Cr4SnSe8 in F-43m by r2SCAN => bulk elastic modulus 51 GPa
Cs5RbIn2Bi2As2 in C2/m by r2SCAN+rVV10 => bulk elastic modulus 13 GPa
CdBiS2Cl in C2/m by PBEsol => bulk elastic modulus 45 GPa
AuInGa in P4/nmm by r2SCAN => bulk elastic modulus 77 GPa